At the r2SCAN+U shifted to the HSE06 gap level, NiTh(PO$_{4}$)$_{2}$ [P$\bar{3}$m1, no. 164] shows a long-wavelength refractive index of 1.76, a high-frequency relative permittivity of 3.08, a n(589 nm) of 1.78, a zero-frequency electronic birefringence Δn(0) of 0.020, an optical anisotropy Δn (589 nm) of 0.020 and a ν$_{d}$ of 55.
According to r2SCAN+U+rVV10, Tl$_{2}$BaMnBr$_{6}$ [P2$_{1}$/c, no. 14] has a principal EFG component V$_{zz}$ at the Tl site of -4.94 ×10²¹ V/m², an EFG asymmetry parameter η at the Tl site of 0.88, a principal EFG component V$_{zz}$ at the Ba site of 3.77 ×10²¹ V/m², an EFG asymmetry parameter η at the Ba site of 0.64, a Ba quadrupolar coupling magnitude of 21.5 MHz and a highest Ba NQR frequency of 11.5 MHz.
At the HSE06+SOC level, p-type transport in Ba$_{2}$ZnSc(BO$_{3}$)$_{3}$ [P$\bar{1}$, no. 2] (remark: The holes are so heavy that they may hop rather than move in bands, which the calculation assumes) shows a peak relaxation-time-normalized power factor at 300 K of 4.9 ×10¹⁰ W/(m K² s), a peak relaxation-time-normalized power factor at 600 K of 5.5 ×10¹⁰ W/(m K² s) and a peak relaxation-time-normalized power factor at 900 K of 5.5 ×10¹⁰ W/(m K² s).
At the r2SCAN+D3(BJ)-ATM level, MgAg$_{2}$TiSe$_{4}$ [I$\bar{4}$, no. 82] (remark: doubtful: it includes the strain energy of another functional's geometry) shows an E$_{form}$ of -0.83 eV atom⁻¹.
At the r²SCAN level, Y$_{3}$Pt$_{4}$Si$_{2}$ [C2/m, no. 12] shows an avg. Bader charge (Y) of 1.82 e, an avg. Bader charge (Pt) of -1.66 e and an avg. Bader charge (Si) of 0.59 e.
At the HSE level, Pd$_{2}$GeSi [P2$_{1}$, no. 4] shows a density of electronic states g(E) within roughly 0.2 eV on either side of the Fermi level of 0.199 states/eV per atom.
At the r²SCAN level, Nb$_{2}$FeGe$_{2}$ [C2/m, no. 12] shows an unscreened plasma frequency of 1.56 eV, a √⟨v_F²⟩ of 1.95 ×10⁵ m/s, an interconnect figure of merit ρλ of 43.4 ×10⁻¹⁶ Ω m², a minimum plasma frequency of 1.36 eV, a highest plasma frequency ω$_{p}$ in any direction of 1.68 eV and a resistivity scaling figure of merit ρλ for the best axis of 38.8 ×10⁻¹⁶ Ω m².
At the r2SCAN shifted to the HSE06 gap level, SrNb2O6 [Pbam] shows a refractive index for 589 nm light polarised parallel to the a-axis of 2.11, a b-axis refractive index at 589 nm of 2.17 and an index of refraction for c-polarized light (589 nm) of 2.28.
At the r2SCAN+rVV10 level, La$_{2}$Ni$_{2}$Se$_{5}$ [C2, no. 5] shows a crystal density of 6.69 g/cm3, a ΔE vs. competing phases of 77 meV/atom, an E$_{coh}$ per atom of 4.92 eV atom⁻¹ and a DOS at E$_{F}$ of 0.25 per eV per atom.
According to r2SCAN+rVV10 shifted to the HSE06 gap, Cs2MgCrS4 [Fddd] has a calculated energy difference ΔE (absorption onset minus band gap) of 0.09 eV, a threshold energy for direct absorption of 10 per micrometer of 2.65 eV, a 589 nm absorption coefficient due to k-conserving transitions of 0.00 per μm and an ideal solar cell efficiency η (thickness L = 0.5 μm, direct absorption) of 12.9 %.
According to r2SCAN+U, CsBaNpBr$_{6}$ [P$\bar{3}$1c, no. 163] has an occupied Np 5f band center relative to the valence band maximum of -0.29 eV, a bromine 4p occupation number per atom of 5.6 and an occupied Br 4p band center relative to the valence band maximum of -2.24 eV.
At the r²SCAN level, Zn$_{4}$Ta$_{2}$O$_{9}$ [P$\bar{1}$, no. 2] shows a hole mass m$_{h}$ at 25° off the b-axis of 1.9 m0, a hole effective mass m$_{h}$* at 17° to the [011] axis of 2.5 m0 and a m* of holes at 3° from the normal to (100) of 20 m0.
At the DFT-LDA level, Mo2IrCo [I4/mmm] shows a density of electronic states g(E) within roughly 0.4 eV on either side of the Fermi level of 0.704 states/eV per atom.
According to r2SCAN+rVV10, Ba$_{2}$SrCaSb$_{2}$O [Immm, no. 71] has a mean on-site interatomic force constant (IFC) for Ba of 59 N/m, a mean on-site interatomic force constant (IFC) for Sr of 97 N/m, a mean on-site interatomic force constant (IFC) for Ca of 70 N/m, a mean on-site interatomic force constant (IFC) for Sb of 71 N/m and a mean on-site interatomic force constant (IFC) for O of 70 N/m.
According to r²SCAN, Ba4MgGe2N6 [Fddd] has an elastic constant C$_{11}$ of 196 GPa, an elastic constant C$_{12}$ of 31.8 GPa, an elastic constant C$_{13}$ of 31.1 GPa, an elastic constant C$_{22}$ of 111 GPa, an elastic constant C$_{23}$ of 53.2 GPa and an elastic constant C$_{33}$ of 141 GPa.
At the r²SCAN level, Pt4Zn3Ga [I4/mmm] shows a calculated band-gap energy of 0.00 eV.
According to r2SCAN+SOC, TlThBr$_{5}$ [Immm, no. 71] has a r²SCAN bandgap including SOC of 3.40 eV.
At the r²SCAN level, Ba$_{3}$Sr$_{2}$Au$_{4}$ [C2/m, no. 12] shows an unscreened Drude plasma frequency ħω_p of 2.56 eV, a lowest of the three principal unscreened plasma energies of 2.42 eV, a lowest plasmon energy ħω_pl of 3.11 eV, a width of the transparency window above the plasmon of 0.49 eV, a localised surface plasmon Q factor (−ε$_{1}$/ε$_{2}$) for 633 nm light of 1.1 and a solar-weighted absorptance of an optically thick sample of 36 %.
According to r²SCAN, La$_{3}$Cu$_{3}$Sb$_{4}$ [I$\bar{4}$3d, no. 220] has an electron-phonon contribution to the band gap temperature coefficient at 300 K (fixed lattice) of -0.21 meV/K, an electron-phonon zero-point renormalization of the band gap (fixed lattice) of -28 meV and a phonon-induced band gap shift at 300 K (fixed lattice, including zero-point motion) of -75 meV.
According to r2SCAN+rVV10 with HSE06 band edges, a substitutional lithium impurity at the magnesium site (Li$_\text{Mg}$) in MgGeSb$_{2}$ [I$\bar{4}$2d, no. 122] (in the growth regime where the defect forms most readily) has a defect formation energy E^f for a mid-gap Fermi level of 0.51 eV.
At the r²SCAN level, Mg4Ga2N [I41/amd] shows a volume of 16.1 Å3/atom.
According to HSE, MgPd$_{2}$F$_{8}$ [C2/m, no. 12] has a calculated direct band gap of 3.18 eV.
At the GGA-PBEsol level, a substitutional sodium impurity at the zirconium site (Na$_\text{Zr}$) in HfZr$_{2}$NbN$_{4}$ [P4/mmm, no. 123] (substitution level 1/8) shows a density of electronic states g(E) within roughly 0.4 eV on either side of the Fermi level of 0.322 states/eV per atom.
According to r2SCAN+rVV10, Sr2PtGa [R3m] (remark: metallic, and in good metals electrons carry most of the heat) has a bulk/shear modulus ratio of 3.53, a longitudinal elastic wave velocity (v$_{l}$) of 2.61 km/s, a transverse sound velocity of 1.18 km/s, a Debye-averaged speed of sound of 1.33 km/s, a θ$_{D}$ of 123 K and a theoretical minimum κ$_{L}$ of 0.27 W m⁻¹ K⁻¹.
According to HSE, Ra$_{4}$Ba$_{4}$PtHf$_{7}$O$_{24}$ [P$\bar{3}$m1, no. 164] has a calculated direct band gap of 4.48 eV and a calculated E$_{gap}$ with SO coupling of 4.41 eV.
According to r2SCAN+rVV10, Rb$_{2}$Se$_{5}$ [P2$_{1}$2$_{1}$2$_{1}$, no. 19] has a rubidium 4p occupation number per atom of 6.0, an occupied Rb 4p band center relative to the valence band maximum of -10.72 eV, a selenium 4p occupation number per atom of 4.4 and an occupied Se 4p band center relative to the valence band maximum of -2.60 eV.
According to HSE, Na$_{2}$Hg$_{2}$IrO$_{6}$ [C2/m, no. 12] has a calculated band-gap energy of 2.04 eV.
At the r2SCAN+rVV10 level, a Rb$_{2}$PbCl$_{6}$(110)/Sb$_{2}$Se$_{3}$(100) stack shows a work per unit area to separate the interface into two free surfaces of 0.14 J/m², a minimum distance across the interface d$_{min}$ of 3.21 Å and an interface dipole Δ of 0.92 eV.
According to r2SCAN+rVV10, S$_{49}$Sb$_{26}$Ge$_{20}$Se$_{5}$ glass (remark: a learned potential made the glass; this method failed its lab check; its conductivities tend to be low) has a κ$_{AF}$(100 K) of 0.149 W m⁻¹ K⁻¹, a κ$_{AF}$(150 K) of 0.163 W m⁻¹ K⁻¹, a κ$_{AF}$(200 K) of 0.170 W m⁻¹ K⁻¹, a κ$_{AF}$(250 K) of 0.174 W m⁻¹ K⁻¹, a κ$_{AF}$(400 K) of 0.179 W m⁻¹ K⁻¹ and a κ$_{AF}$(500 K) of 0.180 W m⁻¹ K⁻¹.
According to r²SCAN, Mn$_{3}$PdN antiperovskite has an ε$_{2}$^inter(3 eV) of 14 and an ε$_{2}$^inter(5 eV) of 7.2.
According to HSE, mixed-valence perovskite CsAuBr3 has an E$_{form}$ of -0.98 eV atom⁻¹.
At the r²SCAN level, Mo$_{2}$Cr$_{3}$B$_{2}$ [C2/m, no. 12] shows a Mo 4d partial density of states at the Fermi level per eV per Mo atom of 0.59, a Cr 3d partial density of states at the Fermi level per eV per Cr atom of 0.68 and a B 2p partial density of states at the Fermi level per eV per B atom of 0.057.